First-principles data

| compound | space group | case | functional | result |
|---|---|---|---|---|
| Be6B2O9 | No. 1 | - | a learned potential, harmonic, on a structure that the potential relaxed and DFT didn't | upper-to-lower edge frequency ratio of the lowest phonon band gap (machine-learning potential, 1 if no gap) 1; MLIP zero-point energy E_ZPE 124.9 meV/atom; S_vib (298 K, MLIP) 109 J/(mol K) |
| HfTaSe | P4/nmm | - | PET-MAD, harmonic (on a structure that the potential relaxed and DFT didn't) | upper-to-lower edge frequency ratio of the lowest phonon band gap (machine-learning potential, 1 if no gap) 1; MLIP zero-point energy E_ZPE 22.8 meV/atom; S_vib (298 K, MLIP) 120.0 J/(mol K); MLIP harmonic CV(298 K) 72.6 J/(mol K) |
| VBa2O3F3 | No. 8 | - | PET-MAD, harmonic (on a structure that the potential relaxed and DFT didn't) | upper-to-lower edge frequency ratio of the lowest phonon band gap (machine-learning potential, 1 if no gap) 1.19; MLIP zero-point energy E_ZPE 53.6 meV/atom; S_vib (298 K, MLIP) 243.0 J/(mol K); MLIP harmonic CV(298 K) 185.4 J/(mol K) |
| Be2ScC2 | No. 164 | element: C | PET-MAD, harmonic (on a structure that the potential relaxed and DFT didn't) | upper-to-lower edge frequency ratio of the lowest phonon band gap (machine-learning potential, 1 if no gap) 1; MLIP zero-point energy E_ZPE 89.0 meV/atom; S_vib (298 K, MLIP) 53.0 J/(mol K); MLIP harmonic CV(298 K) 81.0 J/(mol K); C-projected average phonon frequency ⟨ω⟩ (ML potential) 529 cm^-1; rms displacement of C along one axis at 298 K from a machine-learned potential 0.062 Å |
| α-gadolinium sesquisulfide (Gd2S3) | - | - | a learned potential, harmonic, on a structure that the potential relaxed and DFT didn't | upper-to-lower edge frequency ratio of the lowest phonon band gap (machine-learning potential, 1 if no gap) 1.06; MLIP zero-point energy E_ZPE 35.7 meV/atom; S_vib (298 K, MLIP) 154.0 J/(mol K) |
| MnC3S | No. 12 | element: C | PET-OMat, harmonic (on a structure that the potential relaxed and DFT didn't) | upper-to-lower edge frequency ratio of the lowest phonon band gap (machine-learning potential, 1 if no gap) 1; MLIP zero-point energy E_ZPE 115.8 meV/atom; S_vib (298 K, MLIP) 86.5 J/(mol K); MLIP harmonic CV(298 K) 72.5 J/(mol K); C-projected average phonon frequency ⟨ω⟩ (ML potential) 920 cm^-1 |
| Na4CoO4 | P-421c | - | a learned potential, harmonic, on a structure that the potential relaxed and DFT didn't | upper-to-lower edge frequency ratio of the lowest phonon band gap (machine-learning potential, 1 if no gap) 1.41; MLIP zero-point energy E_ZPE 53.6 meV/atom; S_vib (298 K, MLIP) 211.5 J/(mol K) |
| SnRe3As3P3 | No. 42 | element: Sn | a learned potential, harmonic, on a structure that the potential relaxed and DFT didn't | upper-to-lower edge frequency ratio of the lowest phonon band gap (machine-learning potential, 1 if no gap) 1.04; MLIP zero-point energy E_ZPE 42.8 meV/atom; S_vib (298 K, MLIP) 260 J/(mol K); Sn-projected average phonon frequency ⟨ω⟩ (ML potential) 158 cm^-1; rms displacement of Sn along one axis at 298 K from a machine-learned potential 0.061 Å |
| ordered Rb0.5Na0.5BF4 | No. 166 | element: Na | a learned potential, harmonic, on a structure that the potential relaxed and DFT didn't | upper-to-lower edge frequency ratio of the lowest phonon band gap (machine-learning potential, 1 if no gap) 1.21; MLIP zero-point energy E_ZPE 76.7 meV/atom; S_vib (298 K, MLIP) 149.4 J/(mol K); Na-projected average phonon frequency ⟨ω⟩ (ML potential) 161 cm^-1 |
| CuTi2H3 | No. 129 | element: H | PET-MAD, harmonic (on a structure that the potential relaxed and DFT didn't) | upper-to-lower edge frequency ratio of the lowest phonon band gap (machine-learning potential, 1 if no gap) 3.57; MLIP zero-point energy E_ZPE 129.1 meV/atom; S_vib (298 K, MLIP) 94.2 J/(mol K); MLIP harmonic CV(298 K) 77.4 J/(mol K); H-projected average phonon frequency ⟨ω⟩ (ML potential) 1194 cm^-1 |
| VMnKO4 | No. 24 | - | a learned potential, harmonic, on a structure that the potential relaxed and DFT didn't | upper-to-lower edge frequency ratio of the lowest phonon band gap (machine-learning potential, 1 if no gap) 1.02; MLIP zero-point energy E_ZPE 64.4 meV/atom; S_vib (298 K, MLIP) 160.3 J/(mol K) |
| Pb2TlSm | No. 123 | element: Sm | a learned potential, harmonic, on a structure that the potential relaxed and DFT didn't | upper-to-lower edge frequency ratio of the lowest phonon band gap (machine-learning potential, 1 if no gap) 1; MLIP zero-point energy E_ZPE 13.0 meV/atom; S_vib (298 K, MLIP) 214.8 J/(mol K); Sm-projected average phonon frequency ⟨ω⟩ (ML potential) 82 cm^-1; rms displacement of Sm along one axis at 298 K from a machine-learned potential 0.111 Å |
| Ba2AgAuPb6 | Amm2 | element: Ba | a learned potential, harmonic, on a structure that the potential relaxed and DFT didn't | upper-to-lower edge frequency ratio of the lowest phonon band gap (machine-learning potential, 1 if no gap) 1.12; MLIP zero-point energy E_ZPE 13.2 meV/atom; S_vib (298 K, MLIP) 553 J/(mol K); Ba-projected average phonon frequency ⟨ω⟩ (ML potential) 58 cm^-1; rms displacement of Ba along one axis at 298 K from a machine-learned potential 0.155 Å |
| SnNa | No. 142 | element: Na | a learned potential, harmonic, on a structure that the potential relaxed and DFT didn't | upper-to-lower edge frequency ratio of the lowest phonon band gap (machine-learning potential, 1 if no gap) 1.29; MLIP zero-point energy E_ZPE 19.6 meV/atom; S_vib (298 K, MLIP) 90.4 J/(mol K); Na-projected average phonon frequency ⟨ω⟩ (ML potential) 122 cm^-1; rms displacement of Na along one axis at 298 K from a machine-learned potential 0.182 Å |
| AuLiTe | No. 216 | element: Te | a learned potential, harmonic, on a structure that the potential relaxed and DFT didn't | upper-to-lower edge frequency ratio of the lowest phonon band gap (machine-learning potential, 1 if no gap) 1.26; MLIP zero-point energy E_ZPE 26.6 meV/atom; S_vib (298 K, MLIP) 122.1 J/(mol K); Te-projected average phonon frequency ⟨ω⟩ (ML potential) 120 cm^-1; rms displacement of Te along one axis at 298 K from a machine-learned potential 0.107 Å |
| Nb2GeB2 | No. 187 | element: Ge | a learned potential, harmonic, on a structure that the potential relaxed and DFT didn't | upper-to-lower edge frequency ratio of the lowest phonon band gap (machine-learning potential, 1 if no gap) 1.59; MLIP zero-point energy E_ZPE 68.1 meV/atom; S_vib (298 K, MLIP) 95.0 J/(mol K); Ge-projected average phonon frequency ⟨ω⟩ (ML potential) 179 cm^-1; rms displacement of Ge along one axis at 298 K from a machine-learned potential 0.067 Å |